Simulation summary

r²SCAN+U run on strontium nickel ruthenium oxide (Sr3NiRu2O9) (P-3m1) finished: average Bader charge of Sr = 1.65 e, average Bader charge of Ni = 1.42 e, average Bader charge of Ru = 2.11 e, average Bader charge of O = -1.18 e
r2SCAN run on TiMn5Al4 intermetallic (P4/mmm) finished: resistivity–mean free path product along the worst axis = 24.2 ×10⁻¹⁶ Ω m², transport spin polarization Pt = 54 %
r2SCAN run on WCoPt2 (I4/mmm), spins alternating (110) planes finished: average DOS within approximately ±0.4 eV of the Fermi level = 0.826 states/eV per atom, maximum site-projected spin moment = 1.573 μ_B
r2SCAN run on manganese cobalt phosphide (MnCoP) (Pnma) finished: formation enthalpy = -0.6 eV atom⁻¹
r2SCAN run on TaRuP (Pnma) finished: DOS at the Fermi level (SOC included) = 0.21 per eV per atom, atomization energy per atom with SOC = 6.51 eV atom⁻¹
r²SCAN+rVV10 run on Yb(OH)2Cl (Pnma) finished: Pugh's ductility index (B/G) = 1.75, longitudinal acoustic velocity = 4.35 km s⁻¹, vt = 2.48 km s⁻¹, average elastic wave velocity vm = 2.75 km s⁻¹, Debye characteristic temperature = 366 K, minimum phonon thermal conductivity = 1.0 W/(m·K)
r2SCAN run on rocksaline MgMoN2 finished: specific heat (300 K) = 0.461 J/(g K)
r2SCAN run on tin germanide (Sn4Ge3) (P1), neutral lithium in an interstitial position, 28-atom simulation cell finished: average DOS within approximately ±0.4 eV of the Fermi level = 0.129 states/eV per atom
r2SCAN run on YbClF (P4/nmm) finished: DOS effective mass md* of the conduction band = 0.63 m_e, conduction-band effective DOS at room temperature = 1.3e+19 cm⁻³, energy distance from the lowest conduction band to the next = 0.33 eV, energy offset between the first and second valence bands = 0.00 eV
r2SCAN run on potassium hexafluorohafnate (Fm-3m) finished: mean atoms-in-molecules (AIM) basin volume for K = 20.4 Å3, mean atoms-in-molecules (AIM) basin volume for Hf = 9.5 Å3, mean atoms-in-molecules (AIM) basin volume for F = 17.1 Å3
r²SCAN+rVV10 run on orthorhombic IrGe(011)/rock-salt LiI(111), fit 2 (remark: this method failed a lab check: work of separation) finished: work of interfacial separation = 0.606 J m-2
r2SCAN run on Hf2Ti2MoIr3 intermetallic (I-4m2) finished: formation enthalpy = -0.9 eV atom⁻¹
r2SCAN run on lanthanum indium silicide (La3In4Si) (I4/mcm) finished: free-carrier plasma energy without interband screening = 2.27 eV, unscreened plasma energy (minimum over polarisation directions) = 2.20 eV, lowest plasmon excitation energy = 12.11 eV, Q_LSP (−ε′/ε″) at 633 nm = 0.00, percentage of solar radiation absorbed by an opaque slab = 42 %, luminous transmittance of a 10 nm thick film = 27 %
r²SCAN+rVV10 run on LiTl3Sb2Se6 (C2/m) finished: Tl 6s partial density of states at the Fermi level per eV per Tl atom = 0.22, Tl 6p partial density of states at the Fermi level per eV per Tl atom = 0.083, Sb 5s partial density of states at the Fermi level per eV per Sb atom = 0.23, Sb 5p partial density of states at the Fermi level per eV per Sb atom = 0.086, Se 4p partial density of states at the Fermi level per eV per Se atom = 0.49
r²SCAN+U run on SmCoB5O10 (P2_1/c) finished: Curie-Weiss temperature ΘCW (4f moments not included) = 7.8 K
r2SCAN run on CaIn2Ga intermetallic (I4/mmm) finished: average Bader charge of Ca = 1.31 e, average Bader charge of In = -0.36 e, average Bader charge of Ga = -0.60 e